Simulation summary

## EuIrAl4Si2 [P4/mmm, #123]
r²SCAN results
E_form: -0.66 eV/atom

## Th4Ni2InGe4 [C2/m, #12]
r²SCAN results
γ (most stable face and termination): 0.92 J m⁻²
WF of the most easily formed facet in its most stable termination: 4.18 eV